Computed values

crystal	space group	method	remark	result
Na2ZnAlF7 weberite	-	r²SCAN	-	cell volume 524.0 Å³; number of atoms in the cell 44
tetragonal Ni3PtAl4	P4/mmm, no. 123	r²SCAN	-	cell volume (Z = 1) 99.28 Å³
Nb3IrAl2	P6/mmm	r²SCAN	-	cell volume 197.3 Å³; number of atoms in the cell 12
tetragonal NbRh	P4/mmm, no. 123	WC	-	cell volume 30.86 Å³; number of formula units Z 1
monoclinic CdHgS2	Cm, no. 8	PBEsol	-	cell volume 600.7 Å³; number of formula units Z 6
GeWO5	I4mm	PET-OMat-S (machine-learned potential)	-	cell volume (Z = 2) 233.9 Å³; volume per atom 16.71 Å³
tetragonal V2NiH6	I4/mmm, no. 139	r²SCAN	-	cell volume (18 atoms) 113.0 Å³
orthorhombic LaCuGa3	Fmm2, no. 42	MACE-MPA-0 (machine-learned potential)	-	cell volume 391.9 Å³; number of atoms in the cell 20
AlB2-type ZrB2	P6/mmm, no. 191	optPBE-vdW	-	cell volume 31.17 Å³; number of formula units Z 1; volume per atom 10.39 Å³
tetragonal Hg3ZnTe4	I-42m, no. 121	HSE06	-	cell volume 537.1 Å³; number of formula units Z 2; volume per atom 33.57 Å³
orthorhombic HfMoN2	Pnma, no. 62	r²SCAN	-	cell volume 173.4 Å³; number of atoms in the cell 16
Ta2Se	P4/nmm	LDA	-	cell volume (6 atoms) 107.4 Å³; volume per atom 17.90 Å³
smithsonite (ZnCO3)	-	r²SCAN	-	cell volume (hexagonal axes) 280.2 Å³; number of atoms in the cell 30; volume per atom 9.340 Å³
Sc2GaN3	I4/mmm	PBEsol	-	cell volume (12 atoms) 128.0 Å³; volume per atom 10.67 Å³
trigonal SbI3	P-31m, no. 162	PBE+D3(BJ)	-	cell volume 324.1 Å³; number of formula units Z 2
monoclinic Sn3GeS8	P2/m, no. 10	LDA	-	cell volume 248.2 Å³; number of formula units Z 1
tetragonal UCuP2	I4/mmm, no. 139	LDA	-	cell volume (Z = 4) 246.8 Å³
hexagonal RbNbS2	P6_3/mmc, no. 194	r²SCAN	-	cell volume 169.9 Å³; number of atoms in the cell 8
tetragonal TaPdHg2	P4/mmm, no. 123	MS-PBEl	-	cell volume 72.90 Å³; number of formula units Z 1; volume per atom 18.23 Å³
cubic TiCd	Pm-3m, no. 221	PBEsol	-	cell volume 35.99 Å³; number of atoms in the cell 2
Cs4BeAs2	R-3m	r²SCAN	-	cell volume (hexagonal axes, 21 atoms) 913.0 Å³; volume per atom 43.47 Å³
orthorhombic Zr4Cd2Pb	Cmmm, no. 65	r²SCAN	-	cell volume 310.9 Å³; number of formula units Z 2
cubic Ba	Im-3m, no. 229	optB88-vdW	-	cell volume 117.8 Å³; number of atoms in the cell 2
tetragonal HfTi5In2	I4/mmm, no. 139	r²SCAN	-	cell volume 302.7 Å³; number of formula units Z 2
tetragonal Ti2CdSi	I4/mmm, no. 139	PBEsol	-	cell volume (Z = 8) 508.6 Å³
CoCu5	Cmmm	PBEsol	-	cell volume (Z = 2) 134.0 Å³; volume per atom 11.17 Å³
monoclinic WMoO6	P2_1, no. 4	PET-OMat-S (machine-learned potential)	-	cell volume 226.9 Å³; number of formula units Z 2; volume per atom 14.18 Å³
tetragonal La2Zn5Al3	P-4m2, no. 115	HSE06	-	cell volume 203.0 Å³; number of atoms in the cell 10
rhombohedral Po	-	LDA	doubtful	cell volume (hexagonal axes) 107.7 Å³; number of atoms in the cell 3
monoclinic Cd4Ge4As3P5	Cm, no. 8	PBEsol	-	cell volume 760.6 Å³; number of formula units Z 2
cubic PbHfO3	-	SevenNet-l3i5 (machine-learned potential)	-	cell volume (5 atoms) 71.77 Å³; volume per atom 14.35 Å³
LuAlO3	R3c	SevenNet-0+D3(BJ) (machine-learned potential)	-	cell volume (hexagonal axes) 301.7 Å³; number of formula units Z 6